Computed values

UBa2Na2O2S4 in P-1, no. 2
functional: r²SCAN
cell volume (Z = 1): 257.5 Å³

Nb3Ge (triniobium germanide) in Cmcm, no. 63
functional: GGA-PBEsol
conventional cell volume: 267.1 Å³
number of atoms in the cell: 16
volume per atom: 16.70 Å³

MnMg2GeO6 in R3, no. 146
functional: r2SCAN+U
volume of the unit cell (hexagonal axes, Z = 3): 283.5 Å³

FeMo4Cr5 in P4/mmm, no. 123
functional: r²SCAN
remark: doubtful
unit-cell volume (10 atoms): 132.7 Å³

K2NiF4-type ZrBa2S4
functional: r2SCAN+rVV10
unit cell volume (14 atoms): 387.7 Å³

LaScO3 (lanthanum scandium oxide) in C2/m, no. 12
functional: GGA-PBEsol
volume of the unit cell (Z = 4): 319.2 Å³
volume per atom: 15.96 Å³

VNiLa2O6 in R-3, no. 148
functional: GGA-PBEsol
unit cell volume (hexagonal axes): 346.0 Å³
number of formula units Z: 3
volume per atom: 11.53 Å³

SnBiSbS4 in R3m
functional: r2SCAN+rVV10
unit-cell volume (hexagonal axes, 21 atoms): 521.7 Å³
volume per atom: 24.84 Å³

InZnNaTe3 in Cc, no. 9
functional: r²SCAN
conventional cell volume (Z = 4): 839.8 Å³

USb in R-3m
functional: r2SCAN+rVV10
unit-cell volume (hexagonal axes, 6 atoms): 185.8 Å³
volume per atom: 30.97 Å³

AuPt2Lu in I4/mmm, no. 139
functional: r²SCAN
unit cell volume: 139.8 Å³
number of atoms in the cell: 8

GaAl3AsP2Bi in Cm, no. 8
functional: r²SCAN
unit cell volume: 377.6 Å³
number of formula units Z: 2
volume per atom: 23.60 Å³